According to r2SCAN+rVV10 with HSE06 band edges, SrBi2O4(100) covered by CuAlS2(110) has a valence band discontinuity ΔEv (positive if higher in CuAlS2) of 1.71 eV and a conduction band discontinuity ΔEc (positive if higher in CuAlS2) of 1.32 eV. At the r2SCAN+rVV10 with HSE06 band edges level, CsF(100) covered by KCl(100) shows a valence band discontinuity ΔEv (positive if higher in KCl) of 1.59 eV and a conduction band discontinuity ΔEc (positive if higher in KCl) of 0.843 eV. According to DFT-HSE06, SrTiO3(100) covered by orthorhombic SrZrO3(101), coincidence cell 2 (remark: this method missed its lab check) has a valence band discontinuity ΔEv (positive if higher in SrZrO3) of -0.41 eV and a conduction band discontinuity ΔEc (positive if higher in SrZrO3) of 1.57 eV. As measured, the interface of SrZrO3 with SrTiO3 has a valence band offset of 0.5 eV (SrTiO3's edge is the higher). At the r2SCAN+rVV10 with HSE06 band edges level, Bi2MoO6(110) covered by monoclinic Al2O3(100) shows a valence band discontinuity ΔEv (positive if higher in Al2O3) of -0.40 eV and a conduction band discontinuity ΔEc (positive if higher in Al2O3) of 3.19 eV. At the r2SCAN+rVV10 with HSE06 band edges level, RbH(110) covered by zinc-blende BN(110), coincidence cell 4 shows a valence band discontinuity ΔEv (positive if higher in BN) of 0.627 eV and a conduction band discontinuity ΔEc (positive if higher in BN) of 2.52 eV. At the r2SCAN+rVV10 level, ZnSnP2(101) covered by CuInS2(101), coincidence cell 2 (remark: this method missed its lab check) shows a valence band discontinuity ΔEv (positive if higher in CuInS2) of -0.06 eV and a conduction band discontinuity ΔEc (positive if higher in CuInS2) of -1.00 eV. According to r2SCAN+rVV10 with dielectric-dependent hybrid r2SCAN band edges, Si3Ge(112) [diamond structure (110)] covered by AlGaAs2(112) [zincblende (110)] (remark: not checked against measurements) has a valence band discontinuity ΔEv (positive if higher in AlGaAs2) of -0.53 eV and a conduction band discontinuity ΔEc (positive if higher in AlGaAs2) of 0.53 eV. At the r2SCAN+rVV10 with HSE06 band edges level, InOF(101) covered by Cu2O(110) shows a valence band discontinuity ΔEv (positive if higher in Cu2O) of 2.43 eV and a conduction band discontinuity ΔEc (positive if higher in Cu2O) of 1.24 eV. According to r2SCAN+rVV10 with HSE06 band edges, ScTaO4(110) covered by GdGaO3(100) (remark: 4f levels left out) has a valence band discontinuity ΔEv (positive if higher in GdGaO3) of -0.214 eV and a conduction band discontinuity ΔEc (positive if higher in GdGaO3) of -0.183 eV. At the r2SCAN+rVV10 with HSE06 band edges level, GaF3(10-14) covered by cubic SrZrO3(110) shows a valence band discontinuity ΔEv (positive if higher in SrZrO3) of 3.60 eV and a conduction band discontinuity ΔEc (positive if higher in SrZrO3) of 0.69 eV. At the r2SCAN+rVV10 with HSE06 band edges level, P-4m2 Si3Ge(112) [diamond structure (110)] on Fm-3m CeO2(110) shows a valence band discontinuity ΔEv (positive if higher in Si3Ge) of 2.41 eV and a conduction band discontinuity ΔEc (positive if higher in Si3Ge) of -0.243 eV. At the r2SCAN+rVV10 with HSE06 band edges level, P42/mnm MgF2(100) on Pnma CaTiO3(001) shows a valence band discontinuity ΔEv (positive if higher in MgF2) of -2.59 eV and a conduction band discontinuity ΔEc (positive if higher in MgF2) of 3.12 eV. According to r2SCAN+rVV10 with HSE06 band edges, cubic CuI(110) covered by cubic CdS(110) (remark: not checked against measurements) has a valence band discontinuity ΔEv (positive if higher in CdS) of -1.18 eV and a conduction band discontinuity ΔEc (positive if higher in CdS) of -1.63 eV. According to r2SCAN+rVV10 with HSE06 band edges, cubic CdS(110) covered by MgV2O6(001) has a valence band discontinuity ΔEv (positive if higher in MgV2O6) of -1.23 eV and a conduction band discontinuity ΔEc (positive if higher in MgV2O6) of 0.64 eV. At the r2SCAN+rVV10 with HSE06 band edges level, MgO(100) covered by CsBr(110), coincidence cell 2 shows a valence band discontinuity ΔEv (positive if higher in CsBr) of 0.00229 eV and a conduction band discontinuity ΔEc (positive if higher in CsBr) of -1.12 eV. According to r2SCAN+rVV10 with HSE06 band edges, Ca2Si(001) covered by hexagonal CdSe(11-20) has a valence band discontinuity ΔEv (positive if higher in CdSe) of -1.87 eV and a conduction band discontinuity ΔEc (positive if higher in CdSe) of -1.09 eV. According to r2SCAN+rVV10 with HSE06 band edges, I4/mmm Ba4Sb2O(001) on R-3m NaInSe2(10-14) has a valence band discontinuity ΔEv (positive if higher in Ba4Sb2O) of 1.79 eV and a conduction band discontinuity ΔEc (positive if higher in Ba4Sb2O) of 0.964 eV. According to r2SCAN+rVV10 with HSE06 band edges, MgGeP2(001) covered by GdInO3(10-10) (remark: 4f levels left out) has a valence band discontinuity ΔEv (positive if higher in GdInO3) of -2.43 eV and a conduction band discontinuity ΔEc (positive if higher in GdInO3) of -0.98 eV. According to r2SCAN+rVV10 with HSE06 band edges, CaGeN2(100) covered by Li3As(10-11), coincidence cell 2 has a valence band discontinuity ΔEv (positive if higher in Li3As) of 0.656 eV and a conduction band discontinuity ΔEc (positive if higher in Li3As) of -2.27 eV. At the r2SCAN+rVV10 with HSE06 band edges level, Li2O(111) covered by InGaO3(0001) shows a valence band discontinuity ΔEv (positive if higher in InGaO3) of -2.98 eV and a conduction band discontinuity ΔEc (positive if higher in InGaO3) of -6.35 eV. According to r2SCAN+rVV10 with HSE06 band edges, Sb2Se3(100) covered by BiOI(001) has a valence band discontinuity ΔEv (positive if higher in BiOI) of -1.35 eV and a conduction band discontinuity ΔEc (positive if higher in BiOI) of -0.677 eV. At the r2SCAN+rVV10 with HSE06 band edges level, P63/mmc SrCuAs(10-10) on P42/mnm MnO2(100) shows a valence band discontinuity ΔEv (positive if higher in SrCuAs) of 1.52 eV and a conduction band discontinuity ΔEc (positive if higher in SrCuAs) of 0.27 eV. According to r2SCAN+rVV10 with HSE06 band edges, Fm-3m PbTe(100) on I-42m Cu2CdSnTe4(001) has a valence band discontinuity ΔEv (positive if higher in PbTe) of -0.0138 eV and a conduction band discontinuity ΔEc (positive if higher in PbTe) of -0.141 eV. According to r2SCAN+rVV10 with HSE06 band edges, Te3SeO8(001) covered by GaAs(110) has a valence band discontinuity ΔEv (positive if higher in GaAs) of 2.02 eV and a conduction band discontinuity ΔEc (positive if higher in GaAs) of -0.596 eV.